AuCuPdSn (Ama2) was studied in TM (remark: doubtful: it includes the strain energy of another functional's geometry), where its formation energy from the elements equals -0.26 eV atom⁻¹.
Within r2SCAN, UMn4Al8 (I4/mmm) is found to have a formation energy from the elements of -0.31 eV atom⁻¹.
cubic gallium(III) arsenide was studied in r2SCAN0, where its formation energy from the elements equals -0.52 eV atom⁻¹. Experiment gives it a formation enthalpy of -17 kcal/mol (298 K).
Within r2SCAN+rVV10, AuS3Br (P1) is found to have a formation energy from the elements of 0.01 eV atom⁻¹.
yttrium oxytelluride (Y2O2Te) (I4/mmm) was studied in HSE06, where its formation energy from the elements equals -3.14 eV atom⁻¹.
cubic perovskite potassium nickel trifluoride was studied in PBE+D3, where its formation energy from the elements equals -2.23 eV atom⁻¹.
Rb2Bi4Se7 (P21/m) was studied in r2SCAN+rVV10, where its formation energy from the elements equals -0.74 eV atom⁻¹.
Within HSE06, KRb2Cu3P2 (R-3m) is found to have a formation energy from the elements of -0.37 eV atom⁻¹.
Within r2SCAN, Cr2Co2C (R-3m) is found to have a formation energy from the elements of 0.23 eV atom⁻¹.
Within LAK, V4Mo3Ir (P4/mmm) (remark: doubtful: it includes the strain energy of another functional's geometry) is found to have a formation energy from the elements of -0.23 eV atom⁻¹.
AgZnInF6 (P-31c) was studied in r2SCAN, where its formation energy from the elements equals -2.34 eV atom⁻¹.
Within vdW-DF2, CdInPS (R3m) is found to have a formation energy from the elements of -0.49 eV atom⁻¹.
TaAgPd (Ama2) was studied in SevenNet-0 (machine-learned potential), where its formation energy from the elements equals -0.04 eV atom⁻¹.
BaTiP2 (R-3m) was studied in PBEsol, where its formation energy from the elements equals -0.98 eV atom⁻¹.
Ag2PbSe2Te (Cmc2_1) was studied in PBEsol, where its formation energy from the elements equals -0.04 eV atom⁻¹.
Within r2SCAN, CoMnGaCrN4 (P4/nmm) is found to have a formation energy from the elements of -0.31 eV atom⁻¹.
RbCuZrS3 (Cmcm) was studied in HSE06, where its formation energy from the elements equals -1.44 eV atom⁻¹.
Within optB86b-vdW, Cu2ZnGeSe4 (I-4) is found to have a formation energy from the elements of -0.33 eV atom⁻¹.
K4Pu3ZrTe8 (R-3m) was studied in r2SCAN+rVV10, where its formation energy from the elements equals -1.38 eV atom⁻¹.
Within MACE-MPA-0 (machine-learned potential), La6Sb3SeS2 (C2/m) is found to have a formation energy from the elements of -1.64 eV atom⁻¹.
Within r2SCAN+U+rVV10, Fr3V2Br9 (P6_3/mmc) is found to have a formation energy from the elements of -1.53 eV atom⁻¹.
Within r2SCAN, Ta2In2C (P6_3/mmc) is found to have a formation energy from the elements of -0.38 eV atom⁻¹.
skutterudite CoAs3 (Im-3) was studied in HSEsol, where its formation energy from the elements equals -0.34 eV atom⁻¹.
Within HSE06, CaMg5La4 (P4/mmm) (remark: doubtful: it includes the strain energy of another functional's geometry) is found to have a formation energy from the elements of -0.15 eV atom⁻¹.